formula, space group, theory, result
Ra2NdTaO6, Fm-3m, r2SCAN, conventional cell volume 658.0 Å³; number of atoms in the cell 40
Hg2STe, P3m1, PBE, unit cell volume 129.2 Å³; number of formula units Z 1
c-HfO2, -, PBEsol, cell volume V 128.3 Å³; number of atoms in the cell 12
Bi2S, P-3m1, PBE+D3(BJ), conventional cell volume (12 atoms) 341.5 Å³
Ga2Se5, C2/m, r2SCAN+D3(BJ), cell volume V 348.8 Å³; number of atoms in the cell 14
β-Sn, I41/amd, PBE, volume of the unit cell 112.7 Å³; number of atoms in the cell 4
6H-ZnS, -, PBE, volume of the conventional unit cell 241.6 Å³; number of atoms in the cell 12
TiGeO4, Cmmm, r2SCAN, unit cell volume 119.1 Å³; number of formula units Z 2
Cs2InSb, P21/m, r2SCAN, unit-cell volume (8 atoms) 397.5 Å³
RbTl3I4, Cmmm, SevenNet-0 (machine-learned potential), volume of the unit cell (Z = 2) 750.2 Å³
Na2PtCuSn2, P21/m, r2SCAN, volume of the unit cell (12 atoms) 254.9 Å³
claudetite (As2O3), -, PBEsol, unit cell volume 313.6 Å³; number of atoms in the cell 20
Rb3AgTe, P63/m, HSE12s, unit cell volume (10 atoms) 459.2 Å³
CaPd2Ge2, I4/mmm, PBE, cell volume (10 atoms) 196.6 Å³
ScBeAl2, Cmcm, r2SCAN, volume of the unit cell 250.4 Å³; number of formula units Z 4
CsNaPdSi2, P-6m2, PBEsol, cell volume 178.4 Å³; number of atoms in the cell 5